DFT results

Q: What does DFT-r2SCAN give for Pd6Bi2Te [Immm]?
A: The principal EFG component Vzz at the Bi site is 52.7 ×10²¹ V/m², the EFG asymmetry (Bi) is 0.01, the magnitude of CQ(Bi) is 538 MHz, the highest Bi NQR frequency is 89.7 MHz, the principal EFG component Vzz at the Te site is 17.4 ×10²¹ V/m² and the EFG asymmetry (Te) is 0.87.

Q: What does r2SCAN+rVV10 give for PdSBr3 [C2/c]?
A: The energy above the convex hull is 75 meV atom⁻¹, the atomization energy per atom is 2.60 eV atom⁻¹ and the ρ is 4.44 g/cm3.

Q: What does TPSS give for BaFBr [P4/nmm] (lattice parameters set to BaFCl values)?
A: The hole conductivity effective mass (directional harmonic mean) is 1.016 m_0.

Q: What does r2SCAN+rVV10 give for ZrCl3 [C2/m]?
A: The exfoliation energy (E_exf) is 12.1 meV/Å^2, the exfoliation energy is 50 meV atom⁻¹, the single-layer ionization energy (IE) is 4.98 eV and the E_vac − E_CBM (monolayer) is 4.33 eV.